First-principles data

compound, space group, functional, remark, result
tetragonal Y₂Sn₂O₅S₂, I4/mmm, r2SCAN+rVV10, -, net moment per formula unit 0.00 μB
orthorhombic SrMn₂O₈, Fddd, r2SCAN+U, -, total spin moment per formula unit 0.00 μB
orthorhombic BaLuYSn₂Se, Pmmn, r2SCAN+rVV10, -, net magnetic moment 0.00 μB/formula unit
orthorhombic Cs₂LuF₅, Amm2, DFT (r2SCAN), -, total magnetic moment 0.00 μB per formula unit
tetragonal ZrNb₃Zn, P4mm, DFT-PBEsol, -, total magnetic moment per formula unit 0.00 μB
PtCoCu2, I-4m2, hybrid DFT (HSE06), another spin order may be lower, magnetic moment per formula unit 2.60 μB
monoclinic HfTiNb₄O₈N₄, P2₁, hybrid DFT (HSE06), -, M_tot per f.u. 0.00 μB
tetragonal Hf₃TaMn₂Au₁₈, I4mm, DFT-PBEsol, another spin order may be lower, total spin moment 9.12 μB per formula unit
monoclinic Co₅NiB₂, C2, DFT (r2SCAN), another spin order may be lower, magnetic moment 7.84 μB/formula unit
tetragonal CsBe₄P₃, P4/mmm, DFT (r2SCAN), -, magnetic moment 0.00 μB per formula unit
cubic AgCdSb, F4̄3m, r2SCAN+rVV10, -, magnetic moment 0.00 μB per formula unit
tetragonal HgZnGeS₄, I4̄, r2SCAN+rVV10, -, total magnetic moment 0.00 μB per formula unit
rhombohedral KNaLiAs, R3m, DFT (r2SCAN), -, net moment 0.00 μB/formula unit
cubic MnCoFe₄O₈, F4̄3m, DFT-PBEsol, -, net moment per formula unit 12.00 μB
cubic SiF₄, I4̄3m, DFT (r2SCAN), -, total magnetic moment per formula unit 0.00 μB
RbFeMo2O8, P-3m1, PBEsol+U, other calculations of this phase find no net moment, total spin moment 5.00 μB/formula unit